Calculated properties

* RhZrAs (#129): PBEsol unit-cell volume (6 atoms) 116.9 Å³